Computed values

cubic barium stannate (space group Pm-3m), H at an interstitial site by HSE06 => (0/1+) charge transition level above the VBM 2.51 eV, (0/1+) charge transition level below the CBM 0.00 eV
PtAs2 (platinum diarsenide) (space group Pa-3), C at the As position by r2SCAN with HSE06 band edges => (1−/0) charge transition level above the VBM 0.00 eV, (1−/0) charge transition level below the CBM 0.60 eV
BaZnAsF (space group P4/nmm), C at the As position by HSE06 (remark: further charges may be stable) => (1−/0) charge transition level above the VBM 0.46 eV, (1−/0) charge transition level below the CBM 0.55 eV
CdZn3Te4 (space group P-43m), In at the Cd position by HSE06 => (0/1+) charge transition level above the VBM 2.02 eV, (0/1+) charge transition level below the CBM 0.02 eV
Sr-hardystonite (strontium zinc silicate), Si-on-Zn antisite defect by HSE06 (remark: further charges may be stable) => (0/2+) charge transition level above the VBM 4.72 eV, (0/2+) charge transition level below the CBM 1.09 eV
AgCdInS3 (space group Cm), S monovacancy, on the 2a site, fractional coordinates 0.5, 0, 0.25 by DD-RSH-CAM => (0/2+) charge transition level above the VBM 0.62 eV, (0/2+) charge transition level below the CBM 1.10 eV
bixbyite indium(III) oxide (space group Ia-3), C at the O position complexed with F at the O position by HSE06 => (1+/3+) charge transition level above the VBM 2.41 eV, (1+/3+) charge transition level below the CBM 0.19 eV, (1−/1+) charge transition level above the VBM 2.53 eV, (1−/1+) charge transition level below the CBM 0.08 eV
Rb2PtCl6 (rubidium hexachloroplatinate) (space group Fm-3m), native Pt interstitial by r2SCAN+rVV10 with HSE06 band edges (remark: further charges may be stable) => (1−/0) charge transition level above the VBM 2.40 eV, (1−/0) charge transition level below the CBM 0.76 eV, (2−/1−) charge transition level above the VBM 2.73 eV, (2−/1−) charge transition level below the CBM 0.43 eV